Calculated properties

| compound | space group | theory | distance from tellurium to the closest atom in its first coordination shell [Å] | longest Te–X distance (X = first-shell neighbor) [Å] |
|---|---|---|---|---|
| MoTeS4 | P2/m | r²SCAN+rVV10 | 2.579 | 2.617 |